Q: What does r2SCAN meta-GGA give for Y3Cu2Ag4 (C2/m)?
A: The mean Bader charge (Y) is 1.67 e, the mean Bader charge (Cu) is -0.69 e and the mean Bader charge (Ag) is -0.91 e.

Task: estimate the HSE06 hybrid DFT result for C$_{6}$H$_{24}$Cl$_{6}$N$_{3}$Sb (P$\bar{1}$).
Answer: theoretical band gap 4.60 eV

Q: What does r2SCAN meta-GGA give for Mn$_{2}$Pd$_{2}$PtAu$_{2}$ (C2/m)?
A: The plasma frequency is 3.74 eV, the rms Fermi velocity is 4.82 ×10⁵ m/s, the resistivity times mean free path is 19.4 ×10⁻¹⁶ Ω m², the lowest plasma frequency is 3.15 eV, the highest plasma frequency is 4.03 eV and the resistivity times mean free path along best axis is 14.7 ×10⁻¹⁶ Ω m².

Task: estimate the r²SCAN+U and HSE06 result for CoMnP$_{2}$O$_{7}$ (P1) (remark: signs depend on the cell's orientation).
Answer: piezoelectric strain coefficient (d31) 0.2 pC/N, piezoelectric strain coefficient (d32) 7.2 pC/N, piezoelectric strain coefficient (d33) -8.2 pC/N, piezoelectric strain coefficient (d34) 3.9 pC/N, piezoelectric strain coefficient (d35) 3.4 pC/N and piezoelectric strain coefficient (d36) 1.4 pC/N